Q: What does r2SCAN shifted to the HSE06 gap give for Cs2RbOsO4 in C2?
A: The refractive index in the long-wavelength limit is 1.93, the optical permittivity ε_opt is 3.71, the n at 589 nm is 2.00, the static electronic birefringence is 0.249, the birefringence Δn at 589 nm is 0.263 and the photon energy hν at the 1 per micron onset of direct absorption is 1.87 eV.

Task: estimate the r2SCAN+U shifted to the HSE06 gap result for RbUF5 in No. 14.
Answer: refractive index in the long-wavelength limit 1.55, optical permittivity ε_opt 2.41, n at 589 nm 1.57, static electronic birefringence 0.038, birefringence Δn at 589 nm 0.038 and reciprocal dispersive power 63
In the lab, RbUF5 (phase not stated) shows a refractive index of 1.512 (least principal value).

Task: estimate the r2SCAN+rVV10 shifted to the HSE06 gap result for CuInBr4 in No. 112.
Answer: refractive index in the long-wavelength limit 1.98, optical permittivity ε_opt 3.93, n at 589 nm 2.08, static electronic birefringence 0.033, birefringence Δn at 589 nm 0.056 and photon energy hν at the 1 per micron onset of direct absorption 2.62 eV

Q: What does r2SCAN+rVV10 shifted to the HSE06 gap give for ordered CsSb0.5As0.5 in No. 44?
A: The refractive index in the long-wavelength limit is 2.74, the optical permittivity ε_opt is 7.48, the n at 589 nm is 2.81, the static electronic birefringence is 0.316, the birefringence Δn at 589 nm is 0.455 and the photon energy hν at the 1 per micron onset of direct absorption is 0.74 eV.

Q: What does r2SCAN+rVV10 shifted to the HSE06 gap give for ordered KI0.25Br0.75 in No. 65?
A: The refractive index in the long-wavelength limit is 1.65, the optical permittivity ε_opt is 2.71, the n at 589 nm is 1.67, the static electronic birefringence is 0.001, the birefringence Δn at 589 nm is 0.001 and the reciprocal dispersive power is 34.

Q: What does r2SCAN+U+rVV10 shifted to the HSE06 gap give for Cs3KMn2Cl8 in No. 164?
A: The refractive index in the long-wavelength limit is 1.62, the optical permittivity ε_opt is 2.61, the n at 589 nm is 1.64, the static electronic birefringence is 0.035, the birefringence Δn at 589 nm is 0.038 and the reciprocal dispersive power is 45.

Q: What does r2SCAN shifted to the HSE06 gap give for RbSmMo2O8 in Pbcn?
A: The refractive index in the long-wavelength limit is 1.91, the optical permittivity ε_opt is 3.67, the n at 589 nm is 1.96, the static electronic birefringence is 0.019, the birefringence Δn at 589 nm is 0.018 and the reciprocal dispersive power is 30.

Q: What does r2SCAN shifted to the HSE06 gap give for Ba2YAuO6 in No. 225?
A: The refractive index in the long-wavelength limit is 2.23, the optical permittivity ε_opt is 4.96, the n at 589 nm is 2.32, the reciprocal dispersive power is 17, the photon energy hν at the 1 per micron onset of direct absorption is 3.52 eV and the calculated E_onset − Eg is 0.13 eV.

Task: estimate the r2SCAN shifted to the HSE06 gap + spin-orbit coupling result for TlPb2Cl5 in No. 14.
Answer: refractive index in the long-wavelength limit 2.22, optical permittivity ε_opt 4.91, n at 589 nm 2.32, static electronic birefringence 0.035, birefringence Δn at 589 nm 0.041 and reciprocal dispersive power 15

Q: What does r2SCAN+U shifted to the HSE06 gap give for EuNiF5 in No. 15?
A: The refractive index in the long-wavelength limit is 1.55, the optical permittivity ε_opt is 2.39, the n at 589 nm is 1.58, the static electronic birefringence is 0.198, the birefringence Δn at 589 nm is 0.264 and the reciprocal dispersive power is 17.

Q: What does r2SCAN+rVV10 shifted to the HSE06 gap give for KGaBr4 in R3c?
A: The refractive index in the long-wavelength limit is 1.77, the optical permittivity ε_opt is 3.12, the n at 589 nm is 1.80, the static electronic birefringence is 0.001, the birefringence Δn at 589 nm is 0.001 and the reciprocal dispersive power is 31.

Task: estimate the r2SCAN shifted to the HSE06 gap + spin-orbit coupling result for Rb4PbU3S12 in Im-3m.
Answer: refractive index in the long-wavelength limit 3.22, optical permittivity ε_opt 10.4, n at 589 nm 2.78, photon energy hν at the 1 per micron onset of direct absorption 0.97 eV, calculated E_onset − Eg 0.01 eV and photon energy hν at the 10 per micron onset of direct absorption 1.09 eV

Q: What does r2SCAN+rVV10 shifted to the HSE06 gap give for CuS2O5 in No. 15?
A: The refractive index in the long-wavelength limit is 1.91, the optical permittivity ε_opt is 3.63, the n at 589 nm is 2.01, the static electronic birefringence is 0.210, the birefringence Δn at 589 nm is 0.339 and the reciprocal dispersive power is 8.1.

Task: estimate the r2SCAN shifted to the HSE06 gap + spin-orbit coupling result for RbPbLaCl6 in P-31c.
Answer: refractive index in the long-wavelength limit 1.72, optical permittivity ε_opt 2.94, n at 589 nm 1.75, static electronic birefringence 0.046, birefringence Δn at 589 nm 0.051 and reciprocal dispersive power 31

Q: What does r2SCAN shifted to the HSE06 gap give for BaAl2TiO6 in No. 15?
A: The refractive index in the long-wavelength limit is 1.78, the optical permittivity ε_opt is 3.16, the n at 589 nm is 1.80, the static electronic birefringence is 0.088, the birefringence Δn at 589 nm is 0.092 and the reciprocal dispersive power is 42.

Task: estimate the r2SCAN+U shifted to the HSE06 gap result for Cr2TiO5 in No. 15.
Answer: refractive index in the long-wavelength limit 2.33, optical permittivity ε_opt 5.41, n at 589 nm 2.43, static electronic birefringence 0.151, birefringence Δn at 589 nm 0.173 and reciprocal dispersive power 15